Simulation summary

According to r²SCAN+rVV10, BaCu2Te2Se6 (No. 2) has a shear modulus of 11.9 GPa, a Young's modulus of 30.4 GPa, a Poisson ratio of 0.28, a density of 5.51 g/cm³, a hydrostatic bulk modulus of 21.8 GPa and a universal anisotropy index of 3.7. At the r²SCAN level, NiRhBi2 intermetallic (No. 164) shows a shear modulus of 42.2 GPa, a Young's modulus of 112 GPa, a Poisson ratio of 0.33, a density of 11.9 g/cm³, a hydrostatic bulk modulus of 112 GPa and a universal anisotropy index of 0.39. According to r²SCAN+rVV10, CdAsP (I212121) has a shear modulus of 26 GPa and a Young's modulus of 66 GPa. At the r²SCAN+rVV10 level, Pt5Bi8I3 (platinum bismuth iodide) (No. 12) shows a shear modulus of 18.0 GPa, a Young's modulus of 48.3 GPa, a Poisson ratio of 0.34, a density of 11 g/cm³, a hydrostatic bulk modulus of 49.4 GPa and a universal anisotropy index of 1.6. At the r²SCAN level, ZrTi4N (C2/c) shows a shear modulus of 67 GPa and a Young's modulus of 173 GPa. According to r²SCAN, PtCrO4 (platinum chromium oxide) (No. 65) has a shear modulus of 101 GPa and a Young's modulus of 267 GPa. At the r²SCAN level, AgSnAsS4 (No. 74) shows a shear modulus of 21.7 GPa, a Young's modulus of 58.9 GPa, a Poisson ratio of 0.36, a density of 4.60 g/cm³, a hydrostatic bulk modulus of 68.5 GPa and a universal anisotropy index of 0.72. According to r²SCAN, Sc3Zn3Al intermetallic (No. 44) has a shear modulus of 54.5 GPa, a Young's modulus of 134 GPa, a Poisson ratio of 0.23, a density of 4.58 g/cm³, a hydrostatic bulk modulus of 79.5 GPa and a universal anisotropy index of 0.47. According to r²SCAN, FeRh4ZnGa2 intermetallic (No. 123) has a shear modulus of 99.4 GPa, a Young's modulus of 258 GPa, a Poisson ratio of 0.30, a density of 10.4 g/cm³, a hydrostatic bulk modulus of 214 GPa and a universal anisotropy index of 0.14. According to r²SCAN, Pt2PdSi (Cmcm) has a shear modulus of 41.4 GPa, a Young's modulus of 117 GPa, a Poisson ratio of 0.41, a density of 14.7 g/cm³, a hydrostatic bulk modulus of 215 GPa and a universal anisotropy index of 1.1. At the r²SCAN level, Ni5Pt intermetallic (No. 123) shows a shear modulus of 96.8 GPa, a Young's modulus of 254 GPa, a Poisson ratio of 0.31, a density of 11.8 g/cm³, a hydrostatic bulk modulus of 221 GPa and a universal anisotropy index of 0.79. According to r²SCAN, Sc4Al2O (scandium aluminum oxide) (No. 139) has a shear modulus of 38 GPa and a Young's modulus of 99 GPa. At the r²SCAN level, BaCaGe (barium calcium germanide) (No. 129) shows a shear modulus of 17.2 GPa, a Young's modulus of 43.7 GPa, a Poisson ratio of 0.27, a density of 4.06 g/cm³, a hydrostatic bulk modulus of 31.3 GPa and a universal anisotropy index of 0.66. At the r²SCAN level, Rb4Ag3F10 (rubidium silver fluoride) (No. 139) shows a shear modulus of 17.0 GPa, a Young's modulus of 46.1 GPa, a Poisson ratio of 0.35, a density of 4.80 g/cm³, a hydrostatic bulk modulus of 52.3 GPa and a universal anisotropy index of 0.36. At the r²SCAN level, Rh7Pt2 (P-31m) shows a shear modulus of 146 GPa, a Young's modulus of 372 GPa, a Poisson ratio of 0.28, a density of 14.6 g/cm³, a hydrostatic bulk modulus of 281 GPa and a universal anisotropy index of 0.26. At the r²SCAN level, ScAg5Zn6 intermetallic (No. 71) shows a shear modulus of 24.8 GPa, a Young's modulus of 68.5 GPa, a Poisson ratio of 0.38, a density of 8.44 g/cm³, a hydrostatic bulk modulus of 97.0 GPa and a universal anisotropy index of 3.1. At the r²SCAN level, La2Ag3Zn4Al intermetallic (No. 115) shows a shear modulus of 15.1 GPa, a Young's modulus of 42.4 GPa, a Poisson ratio of 0.41, a density of 7.11 g/cm³, a hydrostatic bulk modulus of 76.3 GPa and a universal anisotropy index of 1.9. At the r²SCAN+rVV10 level, C12H16Cu3N16O2 (No. 12) shows a shear modulus of 13.2 GPa, a Young's modulus of 35.1 GPa, a Poisson ratio of 0.34, a density of 2.18 g/cm³, a hydrostatic bulk modulus of 29.8 GPa and a universal anisotropy index of 4.7. According to r²SCAN, MnAu3Zn intermetallic (No. 11) has a shear modulus of 27.3 GPa, a Young's modulus of 76.6 GPa, a Poisson ratio of 0.40, a density of 14.4 g/cm³, a hydrostatic bulk modulus of 129 GPa and a universal anisotropy index of 4.1. According to r²SCAN+rVV10, Ga4GeBi2Te (No. 121) has a shear modulus of 28 GPa and a Young's modulus of 72 GPa. At the r²SCAN level, Zr4MnPd intermetallic (No. 124) shows a shear modulus of 20.0 GPa, a Young's modulus of 56.6 GPa, a Poisson ratio of 0.41, a density of 7.25 g/cm³, a hydrostatic bulk modulus of 108 GPa and a universal anisotropy index of 1.8. According to r²SCAN, dysprosium oxymolybdate (No. 13) has a shear modulus of 74.6 GPa and a Young's modulus of 194 GPa. At the r²SCAN level, ScPtAl intermetallic (No. 62) shows a shear modulus of 37.4 GPa, a Young's modulus of 103 GPa, a Poisson ratio of 0.37, a density of 8.47 g/cm³, a hydrostatic bulk modulus of 134 GPa and a universal anisotropy index of 2.6. According to GGA-PBEsol, SrRh3P2 (strontium rhodium phosphide) (No. 12) has a shear modulus of 75 GPa and a Young's modulus of 194 GPa. At the r²SCAN+U level, Y2TiVO6 (yttrium titanium vanadium oxide) (No. 14) shows a shear modulus of 91.0 GPa, a Young's modulus of 235 GPa, a Poisson ratio of 0.29, a density of 5.39 g/cm³, a hydrostatic bulk modulus of 185 GPa and a universal anisotropy index of 0.17. At the r²SCAN level, AuZn4 intermetallic (No. 87) shows a shear modulus of 20.8 GPa, a Young's modulus of 58.7 GPa, a Poisson ratio of 0.41, a density of 10.4 g/cm³, a hydrostatic bulk modulus of 110 GPa and a universal anisotropy index of 0.58. At the r²SCAN level, ZrPd2Al3 (P6/mmm) shows a shear modulus of 82.3 GPa, a Young's modulus of 208 GPa, a Poisson ratio of 0.26, a density of 6.49 g/cm³, a hydrostatic bulk modulus of 145 GPa and a universal anisotropy index of 0.06. According to r²SCAN, LuAuS2 (lutetium gold sulfide) (No. 194) has a shear modulus of 15 GPa and a Young's modulus of 41 GPa. At the DFT-LDA level, YPdAu2 intermetallic (No. 59) shows a shear modulus of 50 GPa and a Young's modulus of 135 GPa. At the r²SCAN+U level, Bi2FePd3O8 (P-1) shows a shear modulus of 59.8 GPa, a Young's modulus of 151 GPa, a Poisson ratio of 0.26, a density of 8.64 g/cm³, a hydrostatic bulk modulus of 99.2 GPa and a universal anisotropy index of 0.67. At the r²SCAN level, Ba3Sc2WO9 (P-3m1) shows a shear modulus of 90 GPa and a Young's modulus of 223 GPa. At the r²SCAN level, Ca2CrN2 (calcium chromium nitride) (No. 12) shows a shear modulus of 50.1 GPa, a Young's modulus of 126 GPa, a Poisson ratio of 0.26, a density of 3.42 g/cm³, a hydrostatic bulk modulus of 86.7 GPa and a universal anisotropy index of 0.33.